[r²SCAN with HSE06 band edges] Zn3P2S8 [P-4n2], V_{S}, 8i Wyckoff site with reduced coordinates (0.03, 0.24, 0.37) (remark: further charges may be stable): emission width at 300 K (electron capture at charge +1) = 0.56 eV
[HSE] ZrMnBa2Se5 [Cmc21]: calculated band gap = 1.32 eV
[r²SCAN+rVV10] Y2C(0001) [R-3m]/Nb3Te4(11-20) [P63/m]: work of separation = 1.77 J/m², shortest distance across = 2.96 Å, contact potential = -0.510 eV
[r²SCAN] HfNbSi [I4/mmm]: reflectance (450 nm) = 52 %, reflectance (550 nm) = 57 %, reflectance (633 nm) = 54 %, reflectance (650 nm) = 54 %
[r²SCAN] Co3ZrB2 [P6/mmm] (remark: metallic, and in good metals electrons carry most of the heat): bulk over shear modulus = 1.81, longitudinal sound speed = 7.60 km/s, transverse sound speed = 4.28 km/s, mean sound speed = 4.77 km/s, Debye temperature = 655 K, minimum lattice thermal conductivity = 1.9 W/(m K)
[HISS] ordered Ga2S2Te0.5Se0.5 [Imm2], same cell size and shape as Al4S4TeSe: calculated smallest direct gap = 3.436 eV
[r²SCAN+rVV10] BaSr3Bi2O [I4mm]: isochoric specific heat at 298 K = 0.202 J/(g K)
[HSE06 with spin–orbit coupling] SnInF3 [Cm], free holes: highest power factor over relaxation time (300 K) = 4.8 ×10¹⁰ W/(m K² s), highest power factor over relaxation time (600 K) = 13 ×10¹⁰ W/(m K² s), highest power factor over relaxation time (900 K) = 24 ×10¹⁰ W/(m K² s)
[r²SCAN] Cu3PS4 [I-42m]: rms displacement along one axis at 298 K (Cu) = 0.119 Å, rms displacement along one axis at 298 K (P) = 0.080 Å, rms displacement along one axis at 298 K (S) = 0.090 Å
[r²SCAN with spin–orbit coupling] Li2B6O9F2 [Cc], free holes (remark: The holes are so heavy that they may hop rather than move in bands, which the calculation assumes): Seebeck coefficient at 600 K (doping 1e+18 per cm³) = 771 μV/K, Seebeck coefficient at 600 K (doping 1e+19 per cm³) = 572 μV/K, Seebeck coefficient at 600 K (doping 1e+20 per cm³) = 374 μV/K, Seebeck coefficient at 600 K (doping 1e+21 per cm³) = 172 μV/K
[r²SCAN] tetragonal V2O5P, (101) slab, terminated by a half-occupied layer of V, with O beneath: tensile surface stress averaged over directions = -0.3 N/m
[HSE06 with spin–orbit coupling] Ag6Te2Se [C2/m], holes: Seebeck coefficient at 900 K (doping 1e+18 per cm³) = -42 μV/K, Seebeck coefficient at 900 K (doping 1e+19 per cm³) = 22 μV/K, Seebeck coefficient at 900 K (doping 1e+20 per cm³) = 182 μV/K, Seebeck coefficient at 900 K (doping 1e+21 per cm³) = 87 μV/K
[LDA] AgPS [Pnma]: density of states within about 0.4 eV of the Fermi level = 0.079 states/eV per atom
[r²SCAN] W3Al2Li2TeO16 [P1], neutral V_{O}, at the O-rich extreme: formation energy = 1.95 eV
[LDA] ordered ReAl0.5Ga0.5Si [P4mm], 1/1 SL: calculated band gap = 0.24 eV
[HSE] ZrCuLa3S7 [P63], biaxially strained by +2.4% in the (10-10) plane, cell otherwise fixed: calculated smallest direct gap = 2.963 eV, hole mass (harmonic mean over directions) = 1.355 m_e, energy relative to the unstrained cell = 9.890 meV/atom, mean in-plane stress, positive in tension = 2.629 GPa